Computed values

## monoclinic GaPaO4 [No. 13]
r2SCAN results
density: 8.61 g/cm³
energy above competing phases: 36 meV/atom
cohesive energy: 6.51 eV/atom